DFT results

We ran r2SCAN on SnGe3 in No. 115 and found that its unit cell volume is 103.1 Å³ and its number of formula units Z is 1.